Within r²SCAN+rVV10, niobium oxydibromide (NbOBr2) (#5) is found to have a heat capacity at constant volume (50 K) of 27.6 J/(mol K), a heat capacity at constant volume (100 K) of 57.2 J/(mol K), a heat capacity at constant volume (200 K) of 80.8 J/(mol K), a heat capacity at constant volume (298 K) of 88.8 J/(mol K), a heat capacity at constant volume (600 K) of 96.4 J/(mol K) and a heat capacity at constant volume (1000 K) of 98.4 J/(mol K).
Pr2MoB2O9 (P-1) was studied in first-order quasi-harmonic phonons in HSE06 (with r²SCAN's k-mesh correction), where its K_R (300 K, HSE06) equals 79.9 GPa, its linear expansion coefficient α averaged over 300–1000 K with the HSE06 hybrid functional equals 9.6 10⁻⁶/K, its α_L (directional avg., 300 K, HSE06) equals 8.6 10⁻⁶/K, its HSE06-calculated mean Grüneisen constant at 300 K equals 0.98, its C_p(300 K) from HSE06 equals 238 J/(mol K) and its thermal pressure coefficient γ_V at 300 K calculated with HSE06 equals 2.09 MPa/K.
Within r²SCAN, AcNi3Cu2 (P6/mmm) is found to have an energy above hull (E_hull) of 0.0 meV/atom, a cohesion energy of 4.37 eV per atom, a density of states at the Fermi level of 0.55 per eV per atom, a bare linear specific-heat coefficient γ_b of 7.74 mJ/(mol K²), a density of 9.75 g/cm^3 and an energy of formation including the spin-orbit interaction of -0.170 eV per atom.
Tl4SeS2 (#63) was studied in r²SCAN+rVV10, where its energy above hull (E_hull) equals 19 meV/atom, its cohesion energy equals 2.97 eV per atom, its density of states at the Fermi level equals 0.02 per eV per atom, its bare linear specific-heat coefficient γ_b equals 0.35 mJ/(mol K²), its density equals 7.77 g/cm^3 and its energy of formation including the spin-orbit interaction equals -0.303 eV per atom.
NbTiO4 (#12) was studied in PBEsol+DMFT, where its electronic specific-heat coefficient γ equals 13.506 mJ/(mol K²).
Within r²SCAN, TaZn2N3 (#36) is found to have a heat capacity at constant volume (50 K) of 23.4 J/(mol K), a heat capacity at constant volume (100 K) of 54.0 J/(mol K), a heat capacity at constant volume (200 K) of 91.2 J/(mol K), a heat capacity at constant volume (298 K) of 113.4 J/(mol K), a heat capacity at constant volume (600 K) of 138.0 J/(mol K) and a heat capacity at constant volume (1000 K) of 145.2 J/(mol K).
Ga3Co2Ca (#63) was studied in r²SCAN, where its heat capacity at constant volume (50 K) equals 38.4 J/(mol K), its heat capacity at constant volume (100 K) equals 93.6 J/(mol K), its heat capacity at constant volume (200 K) equals 130.8 J/(mol K), its heat capacity at constant volume (298 K) equals 140.4 J/(mol K), its heat capacity at constant volume (600 K) equals 147.6 J/(mol K) and its heat capacity at constant volume (1000 K) equals 148.8 J/(mol K).
Within r²SCAN, Zn2Au5Ag (#55) is found to have an energy above hull (E_hull) of 29 meV/atom, a cohesion energy of 2.99 eV per atom, a density of states at the Fermi level of 0.28 per eV per atom, a bare linear specific-heat coefficient γ_b of 5.28 mJ/(mol K²), a density of 15.28 g/cm^3 and an energy of formation including the spin-orbit interaction of -0.135 eV per atom.
Within r²SCAN, Sc3AsTe2 (#15) is found to have an energy above hull (E_hull) of 60 meV/atom, a cohesion energy of 4.67 eV per atom, a density of states at the Fermi level of 0.59 per eV per atom, a bare linear specific-heat coefficient γ_b of 8.34 mJ/(mol K²), a density of 5.40 g/cm^3 and an energy of formation including the spin-orbit interaction of -1.412 eV per atom.
Pt2Ga3 (P-3m1) was studied in r²SCAN, where its heat capacity at constant volume (50 K) equals 51.5 J/(mol K), its heat capacity at constant volume (100 K) equals 92.0 J/(mol K), its heat capacity at constant volume (200 K) equals 114.5 J/(mol K), its heat capacity at constant volume (298 K) equals 120.0 J/(mol K), its heat capacity at constant volume (600 K) equals 123.5 J/(mol K) and its heat capacity at constant volume (1000 K) equals 124.5 J/(mol K).
Within r²SCAN, GaCaSrGeN (#11) is found to have a 50 K vibrational entropy of 15.5 J/(mol K), a 100 K vibrational entropy of 52.0 J/(mol K), a 200 K vibrational entropy of 113.5 J/(mol K), a 298 K vibrational entropy of 156.5 J/(mol K), a 600 K vibrational entropy of 239.0 J/(mol K) and a 1000 K vibrational entropy of 301.5 J/(mol K).
beta-rhenium(IV) chloride (ReCl4) (#13) was studied in r²SCAN+rVV10, where its heat capacity at constant volume (50 K) equals 35.5 J/(mol K), its heat capacity at constant volume (100 K) equals 71.0 J/(mol K), its heat capacity at constant volume (200 K) equals 103.0 J/(mol K), its heat capacity at constant volume (298 K) equals 113.5 J/(mol K), its heat capacity at constant volume (600 K) equals 122.0 J/(mol K) and its heat capacity at constant volume (1000 K) equals 123.5 J/(mol K).
Within r²SCAN, PtIrLa2 (#11) is found to have an energy above hull (E_hull) of 10 meV/atom, a cohesion energy of 6.20 eV per atom, a density of states at the Fermi level of 0.48 per eV per atom, a bare linear specific-heat coefficient γ_b of 4.52 mJ/(mol K²), a density of 11.21 g/cm^3 and an energy of formation including the spin-orbit interaction of -0.992 eV per atom.
rock-salt ruthenium monohydride (RuH) was studied in r²SCAN, where its energy above hull (E_hull) equals 145 meV/atom, its cohesion energy equals 4.17 eV per atom, its density of states at the Fermi level equals 0.54 per eV per atom, its bare linear specific-heat coefficient γ_b equals 2.56 mJ/(mol K²) and its density equals 10.84 g/cm^3.
Sc3InO (Cm) was studied in r²SCAN, where its energy above hull (E_hull) equals 90 meV/atom, its cohesion energy equals 4.99 eV per atom, its density of states at the Fermi level equals 0.52 per eV per atom, its bare linear specific-heat coefficient γ_b equals 6.10 mJ/(mol K²) and its density equals 4.64 g/cm^3.
Within PBEsol+DMFT, 1T-niobium(IV) telluride (NbTe2) is found to have an electronic specific-heat coefficient γ of 6.192 mJ/(mol K²). When NbTe2 (C2/m) is measured, the Sommerfeld coefficient is 3 mJ/(mol K²).
L10 IrTi was studied in PBEsol+DMFT, where its electronic specific-heat coefficient γ equals 5.598 mJ/(mol K²).
InHf4GeC2 (#187) was studied in r²SCAN, where its energy above hull (E_hull) equals 32 meV/atom, its cohesion energy equals 6.72 eV per atom, its density of states at the Fermi level equals 0.34 per eV per atom, its bare linear specific-heat coefficient γ_b equals 6.48 mJ/(mol K²), its density equals 11.49 g/cm^3 and its energy of formation including the spin-orbit interaction equals -0.852 eV per atom.
Within r²SCAN, Cu19Sr19O41 (#65) is found to have an energy above hull (E_hull) of 24 meV/atom, a cohesion energy of 4.72 eV per atom, a density of states at the Fermi level of 0.14 per eV per atom, a bare linear specific-heat coefficient γ_b of 25.3 mJ/(mol K²) and a density of 5.72 g/cm^3.
TiPdAu4 (C2/m) was studied in r²SCAN, where its energy above hull (E_hull) equals 44 meV/atom, its cohesion energy equals 4.03 eV per atom, its density of states at the Fermi level equals 0.44 per eV per atom, its bare linear specific-heat coefficient γ_b equals 6.18 mJ/(mol K²), its density equals 15.74 g/cm^3 and its energy of formation including the spin-orbit interaction equals -0.305 eV per atom.
Cu3AsSe3S (#8) was studied in r²SCAN, where its heat capacity at constant volume (50 K) equals 68.8 J/(mol K), its heat capacity at constant volume (100 K) equals 132.8 J/(mol K), its heat capacity at constant volume (200 K) equals 176.8 J/(mol K), its heat capacity at constant volume (298 K) equals 188.8 J/(mol K), its heat capacity at constant volume (600 K) equals 196.8 J/(mol K) and its heat capacity at constant volume (1000 K) equals 198.4 J/(mol K).
Si–Al–O–N glass (26.4 at.% Si, 13 at.% Al, 37.6 at.% O and 23.1 at.% N) was studied in r²SCAN+rVV10 (remark: a learned potential made the glass), where its phonon entropy S_ph (T = 300 K) equals 1.46 k_B per atom and its ZPE equals 103 meV/atom.
Within r²SCAN, Zr7As4 (#12) is found to have an energy above hull (E_hull) of 0.0 meV/atom, a cohesion energy of 5.79 eV per atom, a density of states at the Fermi level of 0.61 per eV per atom, a bare linear specific-heat coefficient γ_b of 15.7 mJ/(mol K²) and a density of 7.08 g/cm^3.
Within r²SCAN, Ag4K2S3 (#12) is found to have a heat capacity at constant volume (50 K) of 107.1 J/(mol K), a heat capacity at constant volume (100 K) of 170.1 J/(mol K), a heat capacity at constant volume (200 K) of 207.0 J/(mol K), a heat capacity at constant volume (298 K) of 216.0 J/(mol K), a heat capacity at constant volume (600 K) of 222.3 J/(mol K) and a heat capacity at constant volume (1000 K) of 224.1 J/(mol K).
Ti3Cu3O (Fd-3m) was studied in r²SCAN, where its 50 K vibrational entropy equals 10.5 J/(mol K), its 100 K vibrational entropy equals 48.3 J/(mol K), its 200 K vibrational entropy equals 126.7 J/(mol K), its 298 K vibrational entropy equals 185.5 J/(mol K), its 600 K vibrational entropy equals 299.6 J/(mol K) and its 1000 K vibrational entropy equals 387.1 J/(mol K).
Within r²SCAN, Zn5Ag7 (#12) is found to have an energy above hull (E_hull) of 21 meV/atom, a cohesion energy of 2.31 eV per atom, a density of states at the Fermi level of 0.25 per eV per atom, a bare linear specific-heat coefficient γ_b of 7.1 mJ/(mol K²) and a density of 9.43 g/cm^3.
WMnFe (R-3m) was studied in r²SCAN, where its energy above hull (E_hull) equals 142 meV/atom, its cohesion energy equals 5.15 eV per atom, its density of states at the Fermi level equals 0.77 per eV per atom, its bare linear specific-heat coefficient γ_b equals 5.43 mJ/(mol K²), its density equals 12.83 g/cm^3 and its energy of formation including the spin-orbit interaction equals 0.149 eV per atom.
Within r²SCAN, MoCaN3 (#12) is found to have a 50 K vibrational entropy of 4.5 J/(mol K), a 100 K vibrational entropy of 21.0 J/(mol K), a 200 K vibrational entropy of 59.0 J/(mol K), a 298 K vibrational entropy of 91.5 J/(mol K), a 600 K vibrational entropy of 164.0 J/(mol K) and a 1000 K vibrational entropy of 224.0 J/(mol K).
Within r²SCAN, Zr3MgN (#63) is found to have an energy above hull (E_hull) of 33 meV/atom, a cohesion energy of 5.52 eV per atom, a density of states at the Fermi level of 0.47 per eV per atom, a bare linear specific-heat coefficient γ_b of 5.50 mJ/(mol K²) and a density of 5.55 g/cm^3.
In2RuLaBa (#123) was studied in r²SCAN, where its energy above hull (E_hull) equals 79 meV/atom, its cohesion energy equals 3.86 eV per atom, its density of states at the Fermi level equals 0.76 per eV per atom, its bare linear specific-heat coefficient γ_b equals 8.90 mJ/(mol K²) and its density equals 6.66 g/cm^3.
Within PBEsol+DMFT, AgNiPt2(110) surface (#123) (3.9-Å-thick slab) is found to have an electronic specific-heat coefficient γ of 25.308 mJ/(mol K²).
NiLa2P (#63) was studied in r²SCAN+rVV10, where its energy above hull (E_hull) equals 45 meV/atom, its cohesion energy equals 5.22 eV per atom, its density of states at the Fermi level equals 0.56 per eV per atom, its bare linear specific-heat coefficient γ_b equals 5.28 mJ/(mol K²) and its density equals 5.86 g/cm^3.